Computed values

[r2SCAN] NpAl₄ (space group Imma, #74): cell volume (Z = 4) = 380.8 Å³
[r2SCAN] NaAlSnS₄ (space group I4̄, #82): unit cell volume (Z = 2) = 360.1 Å³
[PET-OMAD-S (machine-learned potential)] CsAuSe3 (space group C2/c): volume of the conventional unit cell (Z = 4) = 596.9 Å³
[PET-MAD-S 1.6+D3(BJ) (machine-learned potential)] Al₂H₂FBr₃ (space group P3m1, #156): cell volume (Z = 1) = 121.3 Å³
[r2SCAN+rVV10] Sr₂OSe (space group P4/nmm, #129): unit cell volume = 195.5 Å³, number of atoms in the cell = 8
[PBEsol] Fe₂CoNi₉ (space group P4/mmm, #123): cell volume V = 126.2 Å³, number of formula units Z = 1
[r2SCAN] KTl2ScF6 (space group R-3): unit-cell volume (hexagonal axes) = 543.9 Å³, number of formula units Z = 3, volume per atom = 18.13 Å³
[SevenNet-0 (machine-learned potential)] PbSnZnTe3 (space group I4mm): volume of the unit cell = 379.8 Å³, number of atoms in the cell = 12